Simulation summary

C4H7I2NTe2 (Cc, monoclinic) by DFT-r2SCAN => cell volume V (64 atoms) 1130 Å³
AuNi2Si (I4/mcm, tetragonal) by MACE-MPA-0 (machine-learned potential) => cell volume V (16 atoms) 206.8 Å³
MnRuRh2Ga2 (Cm) by DFT-r2SCAN => cell volume V 325.5 Å³, number of formula units Z 4
KBeAs (P-6m2, hexagonal) by DFT-r2SCAN => cell volume V 67.95 Å³, number of formula units Z 1
GdScS3 (Pnma) by AM05 => cell volume V (Z = 4) 417.4 Å³
Ce3CuSi2 (Pnma, orthorhombic) by r²SCAN+rVV10 => cell volume V (24 atoms) 518.4 Å³
TaNb2Sb (Ama2, orthorhombic) by LAK => cell volume V (Z = 4) 308.3 Å³
Al5N3As2 (C2, monoclinic) by DFT-HSE06 => cell volume V (20 atoms) 284.7 Å³, volume per atom 14.23 Å³
ScMnNi4 (F-43m, cubic) by DFT-PBEsol => cell volume V 297.6 Å³, number of atoms in the cell 24
double perovskite Sm2CoMnO6 by r²SCAN+U => cell volume V (20 atoms) 227.4 Å³
Si16Sb8As30Te9 (P-3, trigonal) by r²SCAN+rVV10 => cell volume V (Z = 1) 1684 Å³
FeRhSi2 (P4/mmm, tetragonal) by DFT-HSE06 => cell volume V 47.51 Å³, number of atoms in the cell 4, volume per atom 11.88 Å³
FeCo2AlC (P4/mmm, tetragonal) by DFT-HSE06 => cell volume V 53.33 Å³, number of atoms in the cell 5, volume per atom 10.67 Å³
Sr2Hf(CN2)4 (Pmna, orthorhombic) by DFT-PBEsol => cell volume V (30 atoms) 485.1 Å³
AgSiTe3 (P-31m, trigonal) by r²SCAN+D4 => cell volume V 274.2 Å³, number of formula units Z 2
L10 NiFe (P4/mmm) by DFT-PBEsol => cell volume V (2 atoms) 21.52 Å³